Cu5Zn2Ge (space group I4/mmm, #139) was studied in isotropic Eliashberg theory in r2SCAN, where its superconducting temperature by isotropic Eliashberg theory in r2SCAN equals 0.0 K.